Task: estimate the DFT-LDA result for InN₂Sc [C2/m].
Answer: unit cell volume 279.1 Å³ and number of formula units Z 6

Task: estimate the PBE+D3(BJ) result for rock-salt calcium telluride.
Answer: unit cell volume (8 atoms) 249.2 Å³